Calculations on Co3MnHf2 in R-3m with MACE-MPA-0 (machine-learned potential) yield a unit-cell volume (hexagonal axes, 18 atoms) of 249.3 Å³.